Calculations on colquiriite LiCaAlF6 with r2SCAN shifted to the HSE06 gap yield a lowest photon energy with direct absorption coefficient α_dir ≥ 1 μm⁻¹ of 10.39 eV, a calculated E_onset − Eg of 0.18 eV, a lowest photon energy with direct absorption coefficient α_dir ≥ 10 μm⁻¹ of 10.83 eV, a direct-transition absorption coefficient α(589 nm) of 0.00 per μm and an ideal solar cell efficiency η (thickness L = 0.5 μm, direct absorption) of 0.0 %.